{"compound": "Ca2Au15Sn2", "space_group": "R-3m", "method": "r2SCAN", "real relative permittivity (n² − k²) at 633 nm": -9.9, "imaginary permittivity ε″ at 633 nm": 14}
{"compound": "tetragonal Ca2Ir3AgGe4", "space_group": "P-4m2", "method": "r2SCAN", "volume-normalized absorption cross section of a small nanosphere in water (400–700 nm) [μm²/μm³]": 29, "volume-normalized absorption cross section of a small nanosphere in water (700–1350 nm) [μm²/μm³]": 4.0}
{"compound": "monoclinic Ag2HgGeTe2S2", "space_group": "C2", "method": "r²SCAN+rVV10", "Vzz(Te) [×10²¹ V/m²]": -40.7, "EFG asymmetry (Te)": 0.98, "Vzz(S) [×10²¹ V/m²]": 12.2, "EFG asymmetry (S)": 0.61, "magnitude of the S quadrupole coupling constant [MHz]": 20.5, "frequency of the uppermost S NQR line [MHz]": 10.8}
{"compound": "amorphous Zn70In30 oxide", "method": "r²SCAN+rVV10", "remark": "a learned potential made the glass; this method failed its lab check; its conductivities tend to be low", "600 K thermal conductivity by the Allen-Feldman (AF) method [W m-1 K-1]": 0.859}
{"compound": "orthorhombic Ga5As3Te3", "space_group": "Pmm2", "method": "r²SCAN+rVV10", "B/G ratio": 1.60, "longitudinal sound velocity [km s⁻¹]": 4.17, "speed of sound (transverse waves) [km s⁻¹]": 2.44, "mean sound velocity vm [km s⁻¹]": 2.70, "Debye temp. [K]": 271, "minimum lattice thermal conductivity [W m-1 K-1]": 0.57}
{"compound": "tetragonal Sr2CuAu4Zn3", "space_group": "P-4m2", "method": "r2SCAN", "free-carrier plasma frequency [eV]": 5.31, "vF,rms [×10⁵ m/s]": 7.22, "ρ0 × λ [×10⁻¹⁶ Ω m²]": 13.6, "ωp,min [eV]": 4.20, "ωp,max [eV]": 5.78, "figure of merit ρλ along the optimal transport axis [×10⁻¹⁶ Ω m²]": 11.7}
{"compound": "Ir2PtZn4", "space_group": "Cmmm", "method": "r2SCAN", "shear modulus [GPa]": 68.1, "Young's modulus E [GPa]": 181, "Poisson ratio": 0.33, "theoretical density [g/cm^3]": 13.3, "B [GPa]": 179, "universal anisotropy index A^U": 0.73}
{"compound": "Rb5UF9", "space_group": "Cmc21", "method": "r²SCAN+U", "V/N [Å3/atom]": 19.6}
{"compound": "rhombohedral TlSnBr3", "space_group": "R3c", "method": "r²SCAN+rVV10", "electron effective mass m* [mₑ]": 0.83}
{"compound": "orthorhombic YIr2Al4", "space_group": "Pnma", "method": "r2SCAN", "ε″ (interband, 3 eV)": 11, "ε″ (interband, 5 eV)": 6.7}
{"compound": "TlIn2GaCl6", "space_group": "R3", "method": "r²SCAN+rVV10", "V/N [Å3/atom]": 29.2}
{"compound": "Na2Li2TcO4", "space_group": "C2/m", "method": "r2SCAN", "maximum integrated spin magnetization within an atomic sphere [μ_B]": 1.70}
{"compound": "Na2W2O7", "space_group": "Cmc21", "method": "r2SCAN", "formation energy relative to the convex hull [meV per atom]": 9, "E_coh [eV per atom]": 5.78, "theoretical density [g/cm^3]": 6.32, "E_form (SOC) [eV per atom]": -2.318, "measured": "Na2W2O7 (Cmce): formation enthalpy -574.8 kcal/mol, or -2.266 eV/atom (298 K)"}
{"compound": "tetragonal SrRhCoSi2", "space_group": "I-4m2", "method": "PBEsol", "c33 [GPa]": 106.8, "c44 [GPa]": 85.29, "VRH Poisson's ratio": 0.206, "speed of sound (longitudinal, polycrystalline) [km s⁻¹]": 5.662, "vt (polycrystal) [km s⁻¹]": 3.447, "Debye temperature ΘD from the average sound velocity [K]": 443.8}
{"compound": "tetragonal SrAu2Te2", "space_group": "I41/amd", "method": "r²SCAN+rVV10", "electron DOS mass mde [mₑ]": 0.57, "conduction-band effective DOS at 300 K [cm^-3]": 1.1e+19, "energy difference between the first and second conduction bands [eV]": 0.00, "effective mass (holes) [mₑ]": 0.58, "hole density-of-states effective mass [mₑ]": 0.92, "hole effective density of states (Nv) at 300 K [cm^-3]": 2.2e+19}
{"compound": "monoclinic Cs2KBO3", "space_group": "C2", "method": "r2SCAN", "electron DOS mass mde [mₑ]": 0.52, "conduction-band effective DOS at 300 K [cm^-3]": 9.4e+18, "energy difference between the first and second conduction bands [eV]": 1.28, "effective mass (holes) [mₑ]": 22, "hole density-of-states effective mass [mₑ]": 12, "hole effective density of states (Nv) at 300 K [cm^-3]": 1.1e+21}